2H-WS2 (space group P63/mmc), interstitial W by HSE06 -> zero phonon line (electron capture at charge +2) 0.83 eV, mean phonon energy (electron capture at charge +2) 29 meV
a-P2Ti2O9 deposited on GaN by r2SCAN with hybrid band edges (remark: a learned potential made the glass; this method failed a lab check: barrier for electrons) -> electron barrier 1.45 eV